First-principles data

We ran r2SCAN meta-GGA on LaCu5Si (C2/m) and found that its unit cell volume is 434.3 Å³ and its number of atoms in the cell is 28.
We ran PET-OMat-S (machine-learned potential) on WNbSi$_{2}$ (#166) and found that its unit cell volume (hexagonal axes, 12 atoms) is 197.7 Å³.
When Li4TaO5 (C2/m) is calculated with r²SCAN+rVV10, the cell volume is 363.6 Å³ and the number of formula units Z is 4.
We ran r2SCAN meta-GGA on Nb$_{4}$AlC$_{2}$As (#187) and found that its cell volume V (8 atoms) is 116.1 Å³.
We ran PET-MAD-S 1.6 (machine-learned potential) on InGaN2 (R3m) and found that its unit cell volume (hexagonal axes) is 161.5 Å³, its number of formula units Z is 3 and its volume per atom is 13.46 Å³.
We ran DFT (PBEsol) on In$_{3}$GaP$_{4}$ (#38) and found that its unit cell volume is 384.4 Å³, its number of formula units Z is 2 and its volume per atom is 24.02 Å³.
When MgZnPoTe (Cc) is calculated with PET-MAD-S 1.6 (machine-learned potential), the cell volume is 520.8 Å³, the number of atoms in the cell is 16 and the volume per atom is 32.55 Å³.
When InTi$_{2}$OTe$_{2}$ (#123) is calculated with r2SCAN meta-GGA, the unit cell volume is 139.6 Å³ and the number of atoms in the cell is 6.